DFT results

Formula; Space group; Method; Remark; Result
NOPa; #216; DFT-r2SCAN; -; total magnetic moment 0.00 μB per formula unit
NbMnRuGa; F-43m; DFT-PBEsol; other calculations of this phase find no net moment; total spin moment 0.91 μB per formula unit
AlPd₃Y₄; #25; DFT-r2SCAN; -; magnetic moment 0.00 μB/formula unit
HgAl2S4; Pc; r2SCAN+rVV10; -; magnetic moment per formula unit 0.00 μB
AsCdP; #24; DFT-HSE06; -; total magnetic moment 0.00 μB per formula unit
Sn6As2Te3; R-3m; rev-vdW-DF2; -; net magnetic moment 0.00 μB/formula unit
BaO₆Ru₂Sr; #225; DFT-PBEsol; "doubtful; another spin order may be lower"; total magnetic moment 3.38 μB/formula unit
Nb₁₂ScZr₂; #139; DFT-r2SCAN; the magnetic order is undecided; net magnetic moment 1.39 μB/formula unit
Cu3GaSe3; Cm; DFT-r2SCAN; -; magnetic moment per formula unit 0.00 μB
FePd; R-3m; DFT-PBE; -; magnetic moment 3.24 μB per formula unit
In₂Mg₇; #162; DFT-r2SCAN; -; net moment 0.00 μB/formula unit
BaIrO4; C2/c; optPBE-vdW; another spin order may be lower; M_tot per f.u. 1.00 μB
PrMo2Si2C; P4/mmm; DFT-PBE; 4f moments left out; net magnetic moment 0.00 μB per formula unit
Ag₂Br₆Ru; #148; r2SCAN+rVV10; -; total spin moment 2.00 μB/formula unit
lanthanum cobaltate; #15; r2SCAN+U; -; magnetic moment 0.00 μB/formula unit
HI₂K₃; #62; r2SCAN+rVV10; -; magnetic moment 0.00 μB per formula unit
B₄BiCr₃O₁₂; #155; r2SCAN+U; -; magnetic moment 9.0 μB per formula unit
Hf2FePb; Cmcm; DFT-PBEsol; another spin order may be lower; total magnetic moment 0.67 μB per formula unit
Tl4BaTe3; I4/mcm; r2SCAN+rVV10; -; magnetic moment per formula unit 0.00 μB
F₆MgV; #12; DFT-PBEsol; -; magnetic moment 1.00 μB per formula unit
Mn₆NiPd; #25; DFT-PBEsol; doubtful; magnetic moment per formula unit 0.40 μB
GdZnSi3; I4mm; r2SCAN+rVV10; the magnetic order is undecided; magnetic moment 0.00 μB/formula unit
AsTeZr; #71; r2SCAN+rVV10; -; total magnetic moment 0.00 μB/formula unit
NH4BH4; F-43m; DFT-PBE; -; magnetic moment 0.00 μB/formula unit
IO₅V; #4; r2SCAN+rVV10; -; total spin moment 0.00 μB per formula unit
Cd3MgCu2O6; P31m; DFT-r2SCAN; another spin order may be lower; total spin moment per formula unit 2.01 μB
MnCuAu14; Amm2; DFT-r2SCAN; -; M_tot 0.00 μB per formula unit
AuNiSn₂; #194; DFT-r2SCAN; -; total magnetic moment 0.00 μB/formula unit
KMn₂NaO₃; #19; DFT-r2SCAN; -; magnetic moment 0.00 μB/formula unit
NiGaSn; Cmce; DFT-r2SCAN; -; magnetic moment 0.00 μB/formula unit
CuNiPt₆; #225; DFT-r2SCAN; -; magnetic moment 1.46 μB/formula unit
MgAl2S4; Imma; DFT-PBEsol; -; total spin moment 0.00 μB/formula unit